Simulation summary

## La2PtPd2 (Immm)
r2SCAN meta-GGA results
volume of the unit cell: 229.7 Å³
number of atoms in the cell: 10
volume per atom: 22.97 Å³

## V3Cr5Ag2 (P4mm)
r2SCAN meta-GGA results
volume of the unit cell (Z = 1): 141.5 Å³

## Hf3TaAl2C2 (P3m1)
optB88-vdW results
volume of the unit cell: 128.5 Å³
number of formula units Z: 1

## TaNbN (P3m1)
DFT (PBE) results
volume of the unit cell: 41.09 Å³
number of formula units Z: 1

## Os (P63/mmc)
DFT-LDA results
volume of the unit cell (2 atoms): 27.40 Å³

## Bi2CoAlO6 (P4/mmm)
CHGNet 0.3.0 (machine-learned potential) results
volume of the unit cell (Z = 1): 110.7 Å³

## PdAu3 (Pmm2)
EAM (force field) results
volume of the unit cell: 65.81 Å³
number of atoms in the cell: 4

## KCu2TaSe4 (Ama2)
r2SCAN+rVV10 results
volume of the unit cell: 810.2 Å³
number of formula units Z: 4

## ZrW7 (P4/mmm)
optB86b-vdW results
volume of the unit cell (8 atoms): 131.0 Å³

## Au2Br3Cl (Pm)
BEEF-vdW results
remark: doubtful: it relaxed to a cell whose proportions differ from the given one's by over 8%
volume of the unit cell: 202.0 Å³
number of formula units Z: 1

## scheelite SrWO4 (I41/a)
HSEsol results
volume of the unit cell: 341.8 Å³
number of formula units Z: 4

## Al2O3 (R-3)
rigid-ion Morse (force field) results
volume of the unit cell (hexagonal axes, Z = 6): 258.8 Å³

## In2Au3Sb5 (R3m)
PET-OMat-S (machine-learned potential) results
volume of the unit cell (hexagonal axes, Z = 3): 968.0 Å³

## C10H13NO5 (P-1)
r2SCAN+rVV10 results
volume of the unit cell (Z = 2): 498.2 Å³
volume per atom: 8.590 Å³

## C10H8As3O6Nb (C2)
r2SCAN+D3(BJ)-ATM results
volume of the unit cell (Z = 2): 767.8 Å³

## K2MgBrClI2 (Immm)
DFT-LDA results
volume of the unit cell (14 atoms): 430.1 Å³

## Hg2STe (R3m)
DFT (PBEsol) results
volume of the unit cell (hexagonal axes): 359.3 Å³
number of formula units Z: 3

## La15Ni8O32 (Cm)
r2SCAN+U results
volume of the unit cell (Z = 2): 1488 Å³

## Zr2GeSb3 (Pmc21)
r2SCAN meta-GGA results
volume of the unit cell (Z = 2): 272.8 Å³

## Zn3Te2S (Cc)
r2SCAN+rVV10 results
volume of the unit cell: 597.4 Å³
number of formula units Z: 4

## PbYbCuSe3 (Pnma)
r2SCAN meta-GGA results
volume of the unit cell: 580.8 Å³
number of atoms in the cell: 24

## Mo3WN2 (Pmm2)
DFT (PBEsol) results
volume of the unit cell: 70.69 Å³
number of formula units Z: 1
volume per atom: 11.78 Å³

## ZrRuSi (Imm2)
r2SCAN meta-GGA results
volume of the unit cell (Z = 4): 199.8 Å³

## Cu
GFN1-xTB (tight binding) results
volume of the unit cell (4 atoms): 55.92 Å³